K4Ga3BC4 in Imm2 by SevenNet-l3i5 (machine-learned potential) (remark: doubtful: it relaxed to a cell whose proportions differ from the given one's by over 8%) -> unit cell volume (24 atoms) 422.1 Å³
VWMoPd in I4mm, #107 by PBEsol -> unit cell volume 469.7 Å³, number of atoms in the cell 32, volume per atom 14.68 Å³
Mg3CdZn2Se6 in P3m1, #156 by MACE-MPA-0 (machine-learned potential) -> unit cell volume 318.2 Å³, number of atoms in the cell 12
A15 Nb3Ir by r2SCAN -> unit cell volume (Z = 2) 136.5 Å³, volume per atom 17.06 Å³
Si3C in R3m by PBE -> unit cell volume (hexagonal axes, Z = 3) 177.8 Å³
LiMoO2 in Pmmn, #59 by r²SCAN+U -> unit cell volume 81.92 Å³, number of atoms in the cell 8
NiRh3Pt in C2/m, #12 by r2SCAN -> unit cell volume 270.8 Å³, number of formula units Z 4
TiMo2Pt in F-43m, #216 by PBEsol -> unit cell volume (Z = 4) 243.6 Å³
zinc-blende SrO by r²SCAN+D3(BJ) -> unit cell volume (8 atoms) 172.3 Å³
MgAgAs-type HfNiSn by PBEsol -> unit cell volume 219.7 Å³, number of formula units Z 4
GeSi2 in P-3m1, #164 by r2SCAN -> unit cell volume 125.8 Å³, number of formula units Z 2
YSc2S3 in P-3m1, #164 by r2SCAN -> unit cell volume (6 atoms) 112.8 Å³
SiGe in P-6m2 by GFN1-xTB (tight binding) -> unit cell volume 92.71 Å³, number of formula units Z 2
TiSi in Cmmm, #65 by PBEsol -> unit cell volume (Z = 2) 56.44 Å³
Th2PN2H in Cmcm, #63 by r²SCAN+D4 -> unit cell volume 407.5 Å³, number of atoms in the cell 24
Zr3NbCN3 in Amm2, #38 by r²SCAN+SOC -> unit cell volume 191.2 Å³, number of formula units Z 2
Cu2InAlO4 in C2/m, #12 by PBEsol -> unit cell volume (16 atoms) 188.3 Å³
Au2CuSn in R3m by PET-OMAD-S (machine-learned potential) -> unit cell volume (hexagonal axes, Z = 3) 221.1 Å³
Rh4Ni3Ge in I4/mmm, #139 by r2SCAN (remark: doubtful) -> unit cell volume (16 atoms) 203.6 Å³
La2S2Te in I4/mmm, #139 by PBEsol -> unit cell volume 289.7 Å³, number of formula units Z 2, volume per atom 28.97 Å³
InAl3O6 in Cm, #8 by MACE-MPA-0 (machine-learned potential) -> unit cell volume 214.6 Å³, number of formula units Z 2
K2TeO3 in Cc, #9 by PBEsol -> unit cell volume (Z = 4) 468.5 Å³
NaTeO3 in P2_1/c, #14 by r²SCAN+rVV10 -> unit cell volume (Z = 4) 242.8 Å³
TiPtPd2 in P4/mmm, #123 by vdW-DF2 -> unit cell volume (Z = 1) 66.05 Å³